Computed values

Mo2O3 [R-3c] by r2SCAN+U -> average sound velocity vm 3.24 km s⁻¹, fastest elastic wave speed in any crystal direction 7.36 km s⁻¹, minimum acoustic velocity v_min over all propagation directions 2.18 km s⁻¹, characteristic acoustic impedance of the polycrystalline material 42.7 MRayl, amorphous limit of the lattice thermal conductivity at 300 K from the Cahill model 1.10 W/mK
SrNi4O8 [#166] by r2SCAN+U -> average sound velocity vm 3.62 km s⁻¹, fastest elastic wave speed in any crystal direction 7.61 km s⁻¹, minimum acoustic velocity v_min over all propagation directions 2.35 km s⁻¹, characteristic acoustic impedance of the polycrystalline material 27.9 MRayl, amorphous limit of the lattice thermal conductivity at 300 K from the Cahill model 1.12 W/mK